Calculated properties

| crystal | symmetry | case | method | remark | result |
|---|---|---|---|---|---|
| rhombohedral scandium vanadium oxide (ScVO3) | R-3, No. 148 | - | PBEsol+SOC | - | mean density of states in a window of roughly ±0.2 eV centred on EF 0.578 states/eV per atom; largest local magnetic moment (spin contribution) 1.767 Bohr magnetons; max. abs. orbital moment on a single atom 0.053 Bohr magnetons |
| rhombohedral scandium zirconium nitride (ScZrN2) | R-3m, No. 166 | - | PBEsol | - | mean density of states in a window of roughly ±0.2 eV centred on EF 0.241 states/eV per atom; average electron speed at the Fermi level 8.163 10⁵ m/s; Voigt–Reuss–Hill shear modulus 174.7 GPa; E_Hill 421.7 GPa; elastic stiffness coefficient c11 471.2 GPa; elastic stiffness coefficient c12 117.5 GPa |
| hexagonal Y-Pd-In compound Y3Pd2In3 | P-62m, No. 189 | ε_biax = -2.4% in the (0001) plane | r2SCAN | doubtful | mean density of states in a window of roughly ±0.2 eV centred on EF 0.650 states/eV per atom; total energy per atom referenced to zero strain 9.671 meV per atom |
| rhombohedral Ti-Pt-Al compound TiPt2Al4(11-20) | R-3m, No. 166 | 10.7 Å slab | MVS | - | mean density of states in a window of roughly ±0.2 eV centred on EF 0.395 states/eV per atom; spin polarization around the Fermi energy 7.48 %; largest local magnetic moment (spin contribution) 0.629 Bohr magnetons |
| LaMgSi | I41md | - | r2SCAN | - | mean density of states in a window of roughly ±0.2 eV centred on EF 0.751 states/eV per atom |
| monoclinic zirconium vanadium telluride (Zr2VTe4) | C2/m, No. 12 | (001) face, 12.1 Å slab | r2SCAN | - | mean density of states in a window of roughly ±0.2 eV centred on EF 0.427 states/eV per atom; spin polarization around the Fermi energy 30.33 %; largest local magnetic moment (spin contribution) 2.194 Bohr magnetons |
| ε-FeSi-type nickel monosilicide | - | uniaxial [111] strain of -2.4% | AM05 | - | mean density of states in a window of roughly ±0.2 eV centred on EF 0.323 states/eV per atom; total energy per atom referenced to zero strain 4.262 meV per atom; longitudinal stress in uniaxial tension (+) or compression (−) -4.786 GPa |
| tetragonal Ba2 S2 Se2 Ta1(100) | I4/mmm, No. 139 | 9.5 Å slab | PBEsol | - | mean density of states in a window of roughly ±0.2 eV centred on EF 0.341 states/eV per atom |